First-principles data

Within HSE06, MgBe2BP3O12 (space group C2) is found to have a unit cell volume (38 atoms) of 429.0 Å³.

Within PBEsol, orthorhombic NiCoGeSi (space group Pmm2) is found to have a volume of the conventional unit cell of 47.13 Å³ and a number of formula units Z of 1.

triclinic Co$_4$CuO$_5$ (space group P$\bar{1}$) was studied in r2SCAN+U+rVV10, where its volume of the conventional unit cell equals 95.50 Å³, its number of atoms in the cell equals 10 and its volume per atom equals 9.550 Å³.

tetragonal InZrN$_2$ (space group P4/nmm) was studied in PBEsol, where its unit-cell volume (8 atoms) equals 97.91 Å³.

triclinic C$_{14}$H$_{20}$BClFeOSn (space group P$\bar{1}$) was studied in r2SCAN+rVV10, where its unit cell volume equals 751.9 Å³, its number of atoms in the cell equals 78 and its volume per atom equals 9.640 Å³.

trigonal Pb$_2$Cd$_2$SSe$_3$ (space group P3m1) was studied in LAK, where its volume of the unit cell equals 272.5 Å³ and its number of formula units Z equals 1.

orthorhombic Cr$_4$CN$_3$ (space group Cmmm) was studied in PBEsol, where its unit cell volume equals 132.8 Å³ and its number of formula units Z equals 2.

face-centered cubic Ta was studied in SevenNet-l3i5 (machine-learned potential), where its cell volume equals 75.39 Å³ and its number of atoms in the cell equals 4.

Within PBEsol, Pb2Se3S (space group Fmm2) is found to have a unit cell volume (24 atoms) of 609.1 Å³.

cubic BiIn (space group F$\bar{4}$3m) was studied in PBEsol, where its unit-cell volume (Z = 4) equals 303.5 Å³.

trigonal Al$_3$B$_3$P$_4$As$_2$ (space group P3m1) was studied in MS2, where its volume of the conventional unit cell (12 atoms) equals 198.9 Å³.

orthorhombic AuV$_3$ (space group Cmmm) was studied in r2SCAN, where its conventional cell volume (Z = 2) equals 116.6 Å³.

tetragonal V$_2$MgO$_4$ (space group I4$_1$/a) was studied in PBE+U, where its conventional cell volume (Z = 4) equals 314.4 Å³.

hexagonal BiPbKF$_6$ (space group P$\bar{6}$) was studied in r2SCAN, where its unit cell volume (Z = 1) equals 135.5 Å³.

Within r2SCAN, tetragonal RuMnCaGe$_2$ (space group I$\bar{4}$m2) is found to have a volume of the unit cell of 179.1 Å³ and a number of atoms in the cell of 10.

tetragonal AlFeMn (space group P4/mmm) was studied in r2SCAN, where its conventional cell volume (Z = 2) equals 79.38 Å³ and its volume per atom equals 13.23 Å³.

L12 Sn$_3$La (space group Pm$\bar{3}$m) was studied in r2SCAN, where its cell volume (4 atoms) equals 110.6 Å³ and its volume per atom equals 27.66 Å³.

orthorhombic ZnCd$_2$SeTe$_2$ (space group Imm2) was studied in SevenNet-0 (machine-learned potential), where its cell volume V (12 atoms) equals 381.2 Å³.

tetragonal Ag$_2$RbCsBr$_6$ (space group I$\bar{4}$m2) was studied in BEEF-vdW, where its volume of the unit cell equals 704.7 Å³ and its number of formula units Z equals 2.

BiO2 (space group P42/mnm) was studied in PBEsol, where its volume of the unit cell equals 92.15 Å³ and its number of atoms in the cell equals 6.

AuGa3 (space group I4/mmm) was studied in PBEsol, where its unit cell volume (8 atoms) equals 137.8 Å³.

Within rev-vdW-DF2, orthorhombic SnSrO$_3$ (space group Imma) is found to have a unit cell volume of 278.5 Å³ and a number of formula units Z of 4.

Within HISS, trigonal Al$_2$Ni$_3$PdZr$_2$ (space group P3m1) is found to have a volume of the conventional unit cell of 119.8 Å³ and a number of formula units Z of 1.

Within PBEsol, monoclinic B$_2$NAs (space group Cm) is found to have a unit cell volume (24 atoms) of 227.3 Å³ and a volume per atom of 9.470 Å³.

tetragonal V$_2$KCsN$_4$ (space group I$\bar{4}$m2) was studied in HSE06, where its conventional cell volume equals 278.1 Å³ and its number of atoms in the cell equals 16.

tetragonal NbTiY$_2$Ge$_2$ (space group P$\bar{4}$m2) was studied in PET-OMat-S (machine-learned potential), where its unit cell volume (6 atoms) equals 127.3 Å³.

Within MACE-MPA-0 (machine-learned potential), monoclinic Al$_6$GaYN$_8$ (space group C2/m) is found to have a cell volume of 306.6 Å³ and a number of atoms in the cell of 32.

Within r2SCAN, rhombohedral ReTlF$_6$ (space group R$\bar{3}$m) is found to have a volume of the unit cell (hexagonal axes) of 397.0 Å³ and a number of atoms in the cell of 24.

Within MACE-MPA-0 (machine-learned potential), tetragonal NiNbBaAs$_2$ (space group I$\bar{4}$m2) is found to have a unit cell volume of 224.4 Å³ and a number of formula units Z of 2.

Within TM, Pu2O3 (space group P-3m1) is found to have a cell volume of 71.34 Å³, a number of formula units Z of 1 and a volume per atom of 14.27 Å³.

Within PBE, cubic Ir$_3$Y (space group Pm$\bar{3}$m) is found to have a conventional cell volume (Z = 1) of 66.60 Å³.

LaTi2B2 (space group I4/mmm) was studied in TM, where its unit-cell volume equals 165.5 Å³, its number of formula units Z equals 2 and its volume per atom equals 16.55 Å³.